DFT results

r2SCAN with HSE06 band edges predicts that O replacing F in YSrF$_{5}$ (C2/c) (site 4e at 0 0.88 0.25, in the growth that favours it most) has a ΔE$_{f}$(q = +3) with the Fermi energy at the VBM of -1.72 eV, a ΔE$_{f}$(q = +2) with the Fermi energy at the VBM of -1.00 eV, a ΔE$_{f}$(q = 0) with the Fermi energy at the VBM of 1.81 eV and a ΔE$_{f}$(q = -1) with the Fermi energy at the VBM of 5.80 eV.

r²SCAN predicts that FeCrV$_{4}$ (P4/mmm) has a Weiss constant θ of -2140 K.

r2SCAN+U gives V$_{2}$P$_{3}$O$_{10}$ (P2$_{1}$/m) an effective mass of electrons along the crystallographic b axis of 1.8 m0.

HSE06+BSE predicts that CoLiC$_{4}$O$_{4}$ (P$\bar{4}$3m) has an E$_{X}$ (lowest bright state) of 2.745 eV.

r2SCAN with spin–orbit coupling predicts that holes in Sr$_{2}$BaAs$_{2}$ (P$\bar{3}$m1) has a peak relaxation-time-normalized power factor at room temperature of 29 ×10¹⁰ W/(m K² s), a peak relaxation-time-normalized power factor at 600 K of 33 ×10¹⁰ W/(m K² s) and a peak relaxation-time-normalized power factor at 900 K of 33 ×10¹⁰ W/(m K² s).

r2SCAN+rVV10 with HSE06 band edges predicts that I41/amd BaCu2O2(112) on Imma SiB3(010) has a valence band discontinuity ΔE$_{v}$ (positive if higher in the film) of -0.519 eV and a conduction band discontinuity ΔE$_{c}$ (positive if higher in the film) of -0.124 eV.

r2SCAN+rVV10 gives AlCdAgTe$_{3}$ (Cm) a highest phonon frequency ω$_{max}$ of 346 cm⁻¹, a highest LO phonon frequency at Γ of 346 cm⁻¹, a mean vibrational frequency of 129 cm⁻¹, a Debye characteristic temperature from the first moment of the phonon spectrum of 247 K, a max. phononic bandgap width of 78 cm⁻¹ and a ZPE of 23.9 meV atom⁻¹.

r2SCAN+rVV10 with HSE06 band edges gives Sc replacing Mg in Al$_{2}$Mg$_{2}$Se$_{5}$ (P$\bar{3}$m1) (in the growth that favours it most) a formation energy (E$_{F}$ = E$_{g}$/2) of -0.54 eV.

r2SCAN+rVV10 with HSE06 band edges gives F on S's site in 3R-MoSeS (R3m) (in the growth that favours it most) a ΔE$_{f}$(q = +1) with the Fermi energy at the VBM of 0.73 eV, a ΔE$_{f}$(q = 0) with the Fermi energy at the VBM of 1.50 eV and a ΔE$_{f}$(q = -1) with the Fermi energy at the VBM of 2.76 eV.

r²SCAN gives NiMg$_{2}$Sr (Cmcm) an elastic stiffness constant C$_{44}$ of 19.8 GPa, an elastic stiffness constant C$_{55}$ of 22.3 GPa and an elastic stiffness constant C$_{66}$ of 25.7 GPa.

r2SCAN with spin–orbit coupling predicts that InCuTeS (I2$_{1}$2$_{1}$2$_{1}$) (remark: The undoped crystal's own electrons and holes change the coefficient by 10 μV/K or more up to 10¹⁸ per cm³ at 300 K, up to 10¹⁹ at 600 K and up to 10²⁰ at 900 K, and the second set's often at heavier doping and lower temperature too. Those values, of which some even have their sign reversed, hang on the gap, and on giving electrons and holes the same relaxation time. r2SCAN usually makes a gap too narrow. HSE06 gives these bands a gap of 0.71 eV) has a thermoelectric power of the undoped crystal parallel to the c axis at room temperature of -231 uV/K, a thermoelectric power of the undoped crystal parallel to the c axis at 600 K of -131 uV/K and a thermoelectric power of the undoped crystal parallel to the c axis at 900 K of -104 uV/K.

As measured, SnHf2C (P63/mmc) has a density of 11.8 g/cm³. r2SCAN+rVV10 gives SnHf$_{2}$C MAX phase a density of 11.80 g cm⁻³, an energy relative to competing phases of -23 meV atom⁻¹, an E$_{coh}$ per atom of 7.01 eV per atom and an electronic DOS g(E$_{F}$) of 0.37 per eV per atom.

r2SCAN with spin–orbit coupling predicts that holes in α-Ga$_{4}$GeO$_{8}$ (remark: The holes are so heavy that they may hop rather than move in bands, which the calculation assumes) has a 600 K Seebeck coefficient when doped to 1e+18 carriers per cubic centimeter of 774 uV/K, a 600 K Seebeck coefficient when doped to 1e+19 carriers per cubic centimeter of 575 uV/K, a 600 K Seebeck coefficient when doped to 1e+20 carriers per cubic centimeter of 377 uV/K and a 600 K Seebeck coefficient when doped to 1e+21 carriers per cubic centimeter of 180 uV/K.

r2SCAN+rVV10 gives amorphous Si$_{0.55}$B$_{0.45}$O$_{1.52}$N$_{0.17}$ (remark: a learned potential made the glass) a P-wave velocity V$_{P}$ of 5.34 km s⁻¹ and a transverse sound speed c$_{T}$ of 3.11 km s⁻¹.

r2SCAN+rVV10 gives Ca$_{2}$BaSbAs (P4mm) an average QTAIM atomic volume of Ba of 34.7 Å^3, an average QTAIM atomic volume of Ca of 16.6 Å^3, an average QTAIM atomic volume of Sb of 70.0 Å^3 and an average QTAIM atomic volume of As of 58.0 Å^3.

r²SCAN gives In$_{2}$Ag$_{4}$Y$_{3}$ (C2/m) an average QTAIM atomic volume of Y of 17.1 Å^3, an average QTAIM atomic volume of Ag of 25.7 Å^3 and an average QTAIM atomic volume of In of 26.8 Å^3.

r²SCAN predicts that IrNi$_{2}$Co (Cm) has a modulus of the Co atomic spin moment with SO coupling of 2.06 Bohr magnetons, a modulus of the Ir atomic spin moment with SO coupling of 0.54 Bohr magnetons and a net spin magnetic moment including spin–orbit interaction of 3.84 μB per formula unit.

r2SCAN+U predicts that TlUP$_{2}$O$_{8}$ (P$\bar{3}$m1) has an average QTAIM atomic volume of Tl of 32.3 Å^3, an average QTAIM atomic volume of U of 15.5 Å^3, an average QTAIM atomic volume of P of 3.0 Å^3 and an average QTAIM atomic volume of O of 17.7 Å^3.

TPSS predicts that PdNiY$_{2}$As$_{2}$ (Pmc2$_{1}$) (+1.6% uniaxial strain along [010]) has a DOS within ~0.4 eV of E$_{F}$ of 0.426 states/eV per atom.

r2SCAN+U gives CrCoLa$_{2}$O$_{6}$ (P2$_{1}$/c) an average on-site force constant of La of 183 N/m, an average on-site force constant of Co of 402 N/m, an average on-site force constant of Cr of 352 N/m and an average on-site force constant of O of 181 N/m.

r2SCAN+rVV10 gives CeAgCsCl$_{6}$ (P$\bar{3}$1c) a formation enthalpy of -1.95 eV per atom.

RPA@PBEsol gives VMoSe$_{4}$ (P$\bar{6}$m2) (remark: doubtful: it includes the strain energy of another functional's geometry) a formation enthalpy of -0.77 eV per atom.

r²SCAN gives IrRh$_{5}$Hf$_{4}$ (C2/m) a formation enthalpy of -0.95 eV per atom.

r²SCAN gives CdCu$_{2}$SiTe$_{2}$S$_{2}$ (Fmm2) a density-of-states mass of conduction electrons of 0.26 m0, an effective DOS N$_{c}$ (T = 300 K) of 3.3e+18 cm⁻³, a splitting between the lowest and second-lowest conduction bands of 1.24 eV, a m$_{h}$ of 0.67 m0, a hole DOS mass m$_{dh}$ of 1.5 m0 and an effective density of states for holes at room temperature of 4.4e+19 cm⁻³.

HSE predicts that BiY$_{3}$S$_{6}$ (P2$_{1}$/m) has a calculated band gap of 2.71 eV.

r2SCAN+U gives a neutral Gd vacancy in GdNiO3 (Pnma) (Gd-rich) a ΔE$_{f}$ without atomic relaxation of 13.97 eV.

MACE-MPA-0 (machine-learned potential) predicts that MgZnCd2Se4 (Cm) has a θ$_{D}$ from elastic constants of 206.7 K.

r2SCAN+U predicts that CsVO$_{5}$P (P2$_{1}$2$_{1}$2$_{1}$) has a bulk elastic modulus of 28 GPa.

r²SCAN gives Rh$_{3}$Co$_{2}$V$_{3}$ (Immm) a cell volume per atom of 12.8 Å³ per atom.

r²SCAN gives ordered GaSb$_{0.125}$As$_{0.875}$ (F$\bar{4}$3m) a fixed-lattice dE_CBM/dT at room temperature of -0.08 meV/K, a fixed-lattice zero-point renormalisation of the conduction band edge of -11 meV and a conduction band edge shift at room temperature (fixed lattice) of -29 meV.

r2SCAN+rVV10 gives SbTeAt (C2/m) an energy above hull (E$_{hull}$) of 0.0 meV atom⁻¹, a density of 6.89 g cm⁻³ and a SOC-corrected formation energy of -0.163 eV per atom.

r²SCAN predicts that SnAg$_{3}$P$_{7}$ (P2$_{1}$/m) has an average Ag Bader charge of 0.13 e, an average Sn Bader charge of 0.79 e and an average P Bader charge of -0.17 e.